GGA-PBEsol gives the (010) surface of ZnBi2F8 (C2/m) (7.3 Å film) a surface energy per unit area of 0.4 J m⁻². DFT-LDA gives the (100) surface of BaIrSnGe (P4/nmm) (6.3 Å film) (remark: doubtful: it includes the strain energy of another functional's geometry) a surface energy per unit area of 1.0 J m⁻².